lutetium aluminum garnet (Lu3Al5O12) / DFT-r2SCAN / lutetium electric field gradient (Vzz) -14.2 ×10²¹ V/m² / quadrupole asymmetry parameter for lutetium 0.59 / size of the Lu NMR quadrupolar coupling CQ 1202 MHz / highest-frequency Lu NQR line 248 MHz / oxygen electric field gradient (Vzz) 2.11 ×10²¹ V/m² / quadrupole asymmetry parameter for oxygen 0.97
Eu4O19Re6 (space group I23) / DFT-r2SCAN / rhenium electric field gradient (Vzz) -14.0 ×10²¹ V/m² / quadrupole asymmetry parameter for rhenium 0.89 / size of the Re NMR quadrupolar coupling CQ 656 MHz / highest-frequency Re NQR line 177 MHz
ScMg3Pd6 (space group P21/m) / DFT-r2SCAN / scandium electric field gradient (Vzz) -0.92 ×10²¹ V/m² / quadrupole asymmetry parameter for scandium 0.71 / size of the Sc NMR quadrupolar coupling CQ 4.87 MHz / highest-frequency Sc NQR line 0.987 MHz
Rh2Se (space group Cmcm) / r²SCAN+rVV10 / selenium electric field gradient (Vzz) -11.7 ×10²¹ V/m² / quadrupole asymmetry parameter for selenium 0.24
lanthanum cobaltate (space group Pnma) / r²SCAN+U / lanthanum electric field gradient (Vzz) -8.47 ×10²¹ V/m² / quadrupole asymmetry parameter for lanthanum 0.40 / size of the La NMR quadrupolar coupling CQ 42.2 MHz / highest-frequency La NQR line 8.89 MHz / cobalt electric field gradient (Vzz) 11.2 ×10²¹ V/m² / quadrupole asymmetry parameter for cobalt 0.49
LaIr2GaSn (space group P4/nmm) / DFT-r2SCAN / lanthanum electric field gradient (Vzz) 0.88 ×10²¹ V/m² / quadrupole asymmetry parameter for lanthanum 0.00 / size of the La NMR quadrupolar coupling CQ 4.38 MHz / highest-frequency La NQR line 0.938 MHz / gallium electric field gradient (Vzz) -0.55 ×10²¹ V/m² / quadrupole asymmetry parameter for gallium 0.00
Au5CuSi (space group P4/mmm) / DFT-r2SCAN / copper electric field gradient (Vzz) 0.54 ×10²¹ V/m² / quadrupole asymmetry parameter for copper 0.00 / size of the Cu NMR quadrupolar coupling CQ 2.86 MHz / highest-frequency Cu NQR line 1.43 MHz / silicon electric field gradient (Vzz) 1.77 ×10²¹ V/m² / quadrupole asymmetry parameter for silicon 0.00
Ce2MgRb3S6 (space group C2/m) / r²SCAN+rVV10 / magnesium electric field gradient (Vzz) 0.18 ×10²¹ V/m² / quadrupole asymmetry parameter for magnesium 0.12 / size of the Mg NMR quadrupolar coupling CQ 0.864 MHz / highest-frequency Mg NQR line 0.258 MHz